DFT results

Hf2InN in P6_3/mmc was studied in r²SCAN, where its average net Bader charge per Hf atom equals 1.46 e, its average net Bader charge per In atom equals -0.91 e and its average net Bader charge per N atom equals -2.02 e.
Within r²SCAN, LiZrPt in Cmcm is found to have an average net Bader charge per Li atom of 0.84 e, an average net Bader charge per Zr atom of 1.61 e and an average net Bader charge per Pt atom of -2.44 e.
YSe2S in Cmcm was studied in r²SCAN+rVV10, where its average net Bader charge per Y atom equals 1.97 e, its average net Bader charge per Se atom equals -0.30 e and its average net Bader charge per S atom equals -1.36 e.
Ba2ZnPuS5 in Cmc2_1 was studied in r²SCAN+rVV10, where its average net Bader charge per Ba atom equals 1.49 e, its average net Bader charge per Zn atom equals 0.90 e, its average net Bader charge per Pu atom equals 1.94 e and its average net Bader charge per S atom equals -1.16 e.
Within r²SCAN, Ba4Zn3In in Pmm2 is found to have an average net Bader charge per Ba atom of 1.02 e, an average net Bader charge per Zn atom of -0.97 e and an average net Bader charge per In atom of -1.18 e.
Within r²SCAN, Mn8N in P4_2/mnm is found to have an average net Bader charge per Mn atom of 0.20 e and an average net Bader charge per N atom of -1.63 e.
Within r²SCAN, Y2Sc5Ni3 in Cmc2_1 is found to have an average net Bader charge per Y atom of 1.31 e, an average net Bader charge per Sc atom of 1.03 e and an average net Bader charge per Ni atom of -2.59 e.
V2CoPd9 in P4/mmm was studied in r²SCAN, where its average net Bader charge per V atom equals 1.29 e, its average net Bader charge per Co atom equals 0.54 e and its average net Bader charge per Pd atom equals -0.35 e.
Within r²SCAN, ZrNb2Si in Cmcm is found to have an average net Bader charge per Zr atom of 1.24 e, an average net Bader charge per Nb atom of 0.21 e and an average net Bader charge per Si atom of -1.65 e.
Fe2PdO5 in C2/c was studied in r²SCAN+U, where its average net Bader charge per Fe atom equals 1.92 e, its average net Bader charge per Pd atom equals 1.53 e and its average net Bader charge per O atom equals -1.07 e.
Within r²SCAN, WFe3 in Immm is found to have an average net Bader charge per W atom of 0.19 e and an average net Bader charge per Fe atom of -0.06 e.
Within r²SCAN+U, La2NiFeO6 in C2/m is found to have an average net Bader charge per La atom of 2.16 e, an average net Bader charge per Ni atom of 1.40 e, an average net Bader charge per Fe atom of 1.93 e and an average net Bader charge per O atom of -1.27 e.